Simulation summary

With AMSET (on r²SCAN's bands), we obtain for LaGaGeO5 in Pbam (wavelength: 193, thickness: 1200, diameter: 40, bias: 3, gap: HSE06, bands: semilocal) a μn (photodiode) of 118.9 cm² V⁻¹ s⁻¹ and a mobility μp of holes in the photodiode material of 4.7 cm² V⁻¹ s⁻¹.
Calculations on In6S7 in P21/m with AMSET (on HSE06's bands) yield a μn (photodiode) of 35.0 cm² V⁻¹ s⁻¹ and a mobility μp of holes in the photodiode material of 28.6 cm² V⁻¹ s⁻¹.
Calculations on Bi12O20Pb sillenite (wavelength: 248, thickness: 2000, diameter: 50, bias: 3, gap: HSE06, bands: semilocal) with AMSET (on r²SCAN's bands) yield a μn (photodiode) of 2.2 cm² V⁻¹ s⁻¹ and a mobility μp of holes in the photodiode material of 7.7 cm² V⁻¹ s⁻¹.
With AMSET (on r²SCAN's bands), we obtain for AsS3Sb in Pnma, #62 a μn (photodiode) of 49.8 cm² V⁻¹ s⁻¹ and a mobility μp of holes in the photodiode material of 11.8 cm² V⁻¹ s⁻¹.